Simulation summary

When Cs8Mg3Cd(SeO4)8·24H2O in P-1 is calculated with DFT-r2SCAN, the unit cell volume is 1550 Å³, the number of atoms in the cell is 124 and the volume per atom is 12.50 Å³.
We ran DFT-r2SCAN on Al2Ti2O7 in C2/c and found that its cell volume (44 atoms) is 518.9 Å³.
When chalcopyrite GaAgS2 is calculated with PET-OMAD-S (machine-learned potential), the volume of the conventional unit cell (Z = 4) is 335.4 Å³ and the volume per atom is 20.96 Å³.
When Sr7O(BO3)4 in C2/c is calculated with DFT-r2SCAN, the cell volume is 1318 Å³ and the number of formula units Z is 4.